First-principles data

Crystal; Space group; Method; Volume of the conventional unit cell (12 atoms) [Å³]
Co2AuCu3Sn6; P312; MACE-MPA-0 (machine-learned potential); 230.7